Computed values

Calculations on orthorhombic Li$_3$Al$_2$H$_8$(BH$_4$) [Cmc2$_1$, No. 36] with r2SCAN yield a volume of 12.6 A^3/atom.

Calculations on hexagonal ordered W$_{0.5}$Mo$_{0.5}$Te$_2$ [P$\bar{6}$m2, No. 187] with r2SCAN+rVV10 yield a volume of 25.7 A^3/atom.

Calculations on monoclinic V$_4$HO$_5$ [C2, No. 5] with r2SCAN+U yield a volume of 10.1 A^3/atom.

With r2SCAN, we obtain for Na3Li2Ni3N3 [P-62m] a volume of 14.1 A^3/atom.